Simulation summary

DFT-r2SCAN run on ScZnO in P2_1/c finished: unit cell volume (Z = 24) = 1005 Å³